Formula; Space group; Method; Result
Pd₃Mn; Fm-3m; r2SCAN; "interband imaginary permittivity ε″ at 3 eV 15; interband imaginary permittivity ε″ at 5 eV 5.6"
ZnAu₆Mg₂; P4₂/mnm; r2SCAN; "interband imaginary permittivity ε″ at 3 eV 5.6; interband imaginary permittivity ε″ at 5 eV 4.5"
AgMgSrSi₂; I-4m2; r2SCAN; "interband imaginary permittivity ε″ at 0.5 eV 5.7; interband imaginary permittivity ε″ at 0.75 eV 7.3; interband imaginary permittivity ε″ at 1 eV 6.0; interband imaginary permittivity ε″ at 1.25 eV 6.8; interband imaginary permittivity ε″ at 1.5 eV 11; interband imaginary permittivity ε″ at 2 eV 14"
Au₂AgSc₃; P-3m1; r2SCAN; "interband imaginary permittivity ε″ at 3 eV 8.0; interband imaginary permittivity ε″ at 5 eV 7.2"
Ir₅MoMg₂B₂; P4/mbm; r2SCAN; "interband imaginary permittivity ε″ at 0.5 eV 8.8; interband imaginary permittivity ε″ at 0.75 eV 28; interband imaginary permittivity ε″ at 1 eV 28; interband imaginary permittivity ε″ at 1.25 eV 31; interband imaginary permittivity ε″ at 1.5 eV 26; interband imaginary permittivity ε″ at 2 eV 20"
Au4Zn; I4/m; r2SCAN; "interband imaginary permittivity ε″ at 0.5 eV 61; interband imaginary permittivity ε″ at 0.75 eV 20; interband imaginary permittivity ε″ at 1 eV 10; interband imaginary permittivity ε″ at 1.25 eV 4.6; interband imaginary permittivity ε″ at 1.5 eV 2.4; interband imaginary permittivity ε″ at 2 eV 2.0"
Pd₆MgCa₅; Immm; r2SCAN; "interband imaginary permittivity ε″ at 0.5 eV 70; interband imaginary permittivity ε″ at 0.75 eV 58; interband imaginary permittivity ε″ at 1 eV 41; interband imaginary permittivity ε″ at 1.25 eV 21; interband imaginary permittivity ε″ at 1.5 eV 11; interband imaginary permittivity ε″ at 2 eV 6.3"
IrRh₄Mg₅; P4/mmm; r2SCAN; "interband imaginary permittivity ε″ at 3 eV 8.5; interband imaginary permittivity ε″ at 5 eV 5.8"
BiIn₂As; I-42d; r2SCAN+rVV10; "interband imaginary permittivity ε″ at 3 eV 11; interband imaginary permittivity ε″ at 5 eV 9.4"
AuZn13; C2/m; r2SCAN; "interband imaginary permittivity ε″ at 0.5 eV 122; interband imaginary permittivity ε″ at 0.75 eV 88; interband imaginary permittivity ε″ at 1 eV 65; interband imaginary permittivity ε″ at 1.25 eV 70; interband imaginary permittivity ε″ at 1.5 eV 53; interband imaginary permittivity ε″ at 2 eV 39"
Cu₅Pd₄Fe; P4/mmm; r2SCAN; "interband imaginary permittivity ε″ at 0.5 eV 47; interband imaginary permittivity ε″ at 0.75 eV 51; interband imaginary permittivity ε″ at 1 eV 37; interband imaginary permittivity ε″ at 1.25 eV 35; interband imaginary permittivity ε″ at 1.5 eV 30; interband imaginary permittivity ε″ at 2 eV 21"
Ga₄Ti₂Er; I4/mmm; r2SCAN; "interband imaginary permittivity ε″ at 0.5 eV 56; interband imaginary permittivity ε″ at 0.75 eV 42; interband imaginary permittivity ε″ at 1 eV 29; interband imaginary permittivity ε″ at 1.25 eV 21; interband imaginary permittivity ε″ at 1.5 eV 18; interband imaginary permittivity ε″ at 2 eV 21"
AuCaSr; Pnma; r2SCAN; "interband imaginary permittivity ε″ at 3 eV 2.4; interband imaginary permittivity ε″ at 5 eV 5.1"
Zr4FeCo3; I4/mmm; r2SCAN; "interband imaginary permittivity ε″ at 3 eV 17; interband imaginary permittivity ε″ at 5 eV 12"
CaNiSn4; Cmcm; r2SCAN; "interband imaginary permittivity ε″ at 0.5 eV 72; interband imaginary permittivity ε″ at 0.75 eV 50; interband imaginary permittivity ε″ at 1 eV 42; interband imaginary permittivity ε″ at 1.25 eV 36; interband imaginary permittivity ε″ at 1.5 eV 28; interband imaginary permittivity ε″ at 2 eV 24"
Zn₄LaSr₃; P4/mmm; r2SCAN; "interband imaginary permittivity ε″ at 0.5 eV 86; interband imaginary permittivity ε″ at 0.75 eV 58; interband imaginary permittivity ε″ at 1 eV 30; interband imaginary permittivity ε″ at 1.25 eV 18; interband imaginary permittivity ε″ at 1.5 eV 15; interband imaginary permittivity ε″ at 2 eV 13"